When AgGaTe₂ (I4̄2d) is calculated with r2SCAN+rVV10, the direction-averaged coefficient of linear thermal expansion (CLTE) at 300 K is 7.4 ppm/°C, the average linear thermal expansion coefficient between 300 and 1000 K is 7.7 ppm/°C, the fully quasi-harmonic thermal expansion coefficient at 300 K is 7.8 ppm/°C, the average Gruneisen parameter at 300 K is 0.81, the thermal pressure coefficient γ_V at 300 K is 1.1 MPa/K and the ΔV_ZP/V_static is 0.32 % of volume. When it is measured, the linear thermal expansion coefficient is 4.2 10⁻⁶/K.